| formula | space group | functional | result |
|---|---|---|---|
| HgPbRb2O4 | C2 | r2SCAN | unit cell volume 315.7 Å³; number of atoms in the cell 16 |
| La2Mg2Sb2N | I4/mmm | MACE-MPA-0 (machine-learned potential) | unit cell volume 343.0 Å³; number of atoms in the cell 14; volume per atom 24.50 Å³ |